Calculated properties

[r²SCAN with spin-orbit coupling] bismuth telluroiodide [P-3m1]: inversion energy by r2SCAN (negative if inverted) = 0.15 eV
[r²SCAN with spin-orbit coupling] potassium tetraiodopalladate [P4/mmm]: inversion energy by r2SCAN (negative if inverted) = 1.07 eV